We ran r²SCAN+rVV10 on Rb4OI in Cmcm and found that its total spin moment per formula unit is 0.00 μB. We ran GAM on KRhF6 in R-3 (remark: other calculations of this phase find no net moment) and found that its net magnetic moment is 2.0 μB per formula unit.